First-principles data

Formula & Theory & Computed energy gap E$_{g}$ of the crystal forming the junction (spin-orbit interaction included) [eV] \\
\hline
chalcopyrite CuAlSe$_{2}$ & HSE06 with spin-orbit coupling, on the junction's k-mesh & 2.24 \\